r²SCAN, for its lowest face run on Ti10O13 (#12) finished: surface energy = 1.02 J m⁻², Φ = 2.30 eV